Task: estimate the r2SCAN meta-GGA result for Zr2Mn3Ni in R-3m.
Answer: total spin moment per formula unit 7.37 μB

Task: estimate the BEEF-vdW result for Ti₅Co in No. 123.
Answer: total spin moment per formula unit 0.00 μB

Task: estimate the r²SCAN+rVV10 result for Rb₄Tl₄ZnO₅ in No. 82.
Answer: total spin moment per formula unit 0.00 μB

Q: What does r2SCAN meta-GGA give for Ba₂SrIn in No. 99?
A: The total spin moment per formula unit is 0.00 μB.

Q: What does r²SCAN+rVV10 give for WO₂F₂ in No. 63?
A: The total spin moment per formula unit is 0.00 μB.

Task: estimate the r²SCAN+rVV10 result for Na₃SnSb₂ in No. 65.
Answer: total spin moment per formula unit 0.00 μB

Task: estimate the r2SCAN meta-GGA result for AlAsO₃ in No. 62.
Answer: total spin moment per formula unit 0.00 μB

Task: estimate the r2SCAN meta-GGA result for CaCu₂O₄ in No. 88.
Answer: total spin moment per formula unit 0.00 μB

Q: What does r2SCAN meta-GGA give for Fe₃Ni₁₃ in No. 123?
A: The total spin moment per formula unit is 18.53 μB.

Task: estimate the r2SCAN meta-GGA result for Pt₆Sn₂P in No. 139.
Answer: total spin moment per formula unit 0.00 μB

Task: estimate the r2SCAN meta-GGA result for Ti₃GaB₂ in No. 25.
Answer: total spin moment per formula unit 0.00 μB

Q: What does r2SCAN meta-GGA give for ScTa5C6 in C2/m?
A: The total spin moment per formula unit is 0.00 μB.